First-principles data

Q: What does LDA give for MgGa2ZnBa (space group I-4m2)?
A: The unit cell volume (Z = 2) is 222.4 Å³.

Q: What does r2SCAN+rVV10 give for CoO2 (space group R-3m)?
A: The cell volume (hexagonal axes, Z = 3) is 88.02 Å³ and the volume per atom is 9.780 Å³.

Task: estimate the r2SCAN result for Ga8N7Sb (space group I-42m).
Answer: volume of the conventional unit cell 419.0 Å³ and number of formula units Z 2

Task: estimate the HSE06 result for PtSrO3 (space group P63/mmc).
Answer: conventional cell volume (10 atoms) 140.5 Å³